PET-OMat-S+D3(BJ) (machine-learned potential) predicts that bismuth triselenide (Bi2Se3) (space group P2_1/m, #11) has a volume of the unit cell of 297.1 Å³ and a number of atoms in the cell of 10.
PBE predicts that CoFeLa2O6 (space group R-3, #148) has a volume of the unit cell (hexagonal axes, Z = 3) of 348.9 Å³.
PBEsol gives Ti2MoCu (space group Fm-3m) a volume of the unit cell (16 atoms) of 232.7 Å³.
MACE-MPA-0 (machine-learned potential) gives SnSi3O8 (space group Fmm2) a volume of the unit cell (48 atoms) of 970.3 Å³.
r2SCAN gives MgTi3N (space group Pm-3m) a volume of the unit cell of 73.20 Å³ and a number of atoms in the cell of 5.
r2SCAN gives PtRh2Te2 (space group Ibam, #72) a volume of the unit cell (20 atoms) of 376.2 Å³.
r2SCAN predicts that Fe8Ga2AlZn (space group P-1) has a volume of the unit cell (Z = 1) of 146.9 Å³.
MACE-MPA-0 (machine-learned potential) predicts that Cd2SrTe4Y (space group P2/m, #10) has a volume of the unit cell of 262.5 Å³ and a number of formula units Z of 1.
MACE-MPA-0 (machine-learned potential) predicts that CGeOSn (space group P3m1, #156) has a volume of the unit cell of 67.07 Å³ and a number of formula units Z of 1.
r2SCAN gives ScNb2Si2 (space group P4/mbm) a volume of the unit cell (10 atoms) of 164.3 Å³ and a volume per atom of 16.43 Å³.
r2SCAN gives Al9La2Ni3 (space group C2/c, #15) a volume of the unit cell of 940.2 Å³ and a number of formula units Z of 4.
PBE predicts that SrAg (space group P4/mmm) has a volume of the unit cell (Z = 1) of 61.03 Å³.
Stillinger-Weber (force field) predicts that Cd2STe (space group P-4m2, #115) has a volume of the unit cell of 116.5 Å³ and a number of formula units Z of 1.
r2SCAN gives B2 MnPd (remark: not the ground state) a volume of the unit cell of 30.10 Å³ and a number of atoms in the cell of 2.
PET-OMAD-S+D3(BJ) (machine-learned potential) gives BrCl2OTa (space group C2/m, #12) a volume of the unit cell of 451.5 Å³ and a number of atoms in the cell of 20.
rev-vdW-DF2 predicts that CdO2Sn (space group Cm, #8) has a volume of the unit cell (16 atoms) of 249.8 Å³.
PET-OMat-S (machine-learned potential) gives CoInMnNi (space group F-43m, #216) a volume of the unit cell of 218.2 Å³ and a number of atoms in the cell of 16.
PBEsol gives dizirconium silicide (Zr2Si) (space group I4/mcm, #140) a volume of the unit cell (Z = 4) of 226.5 Å³.
GFN1-xTB (tight binding) predicts that ordered In0.5Al0.5P (space group Pmn2_1, #31) has a volume of the unit cell (8 atoms) of 189.3 Å³.
r2SCAN predicts that Au3V (space group Pm-3m, #221) has a volume of the unit cell of 68.42 Å³ and a number of formula units Z of 1.
LAK predicts that ordered Mg0.75Zn0.25O (space group Cmmm, #65) has a volume of the unit cell (16 atoms) of 151.8 Å³ and a volume per atom of 9.487 Å³.
HSE06 predicts that AuCs2I (space group Cmcm, #63) (remark: doubtful: it relaxed to a cell whose proportions differ from the given one's by over 8%) has a volume of the unit cell of 841.2 Å³ and a number of formula units Z of 4.
HSE06 predicts that Cs3Se4Ta (space group I-42m, #121) has a volume of the unit cell of 822.0 Å³, a number of atoms in the cell of 16 and a volume per atom of 51.37 Å³.
PBEsol predicts that AsClCuIn (space group I2_12_12_1, #24) has a volume of the unit cell (Z = 4) of 385.5 Å³.